## β-tin Ge in I41/amd
r2SCAN results
unit cell volume: 74.90 Å³
number of atoms in the cell: 4
volume per atom: 18.73 Å³